Ta$_{3}$MoS$_{6}$ [#182] / r²SCAN / nearest-neighbour Mo–S distance 2.44 angstrom / nearest-neighbour Ta–S distance 2.47 angstrom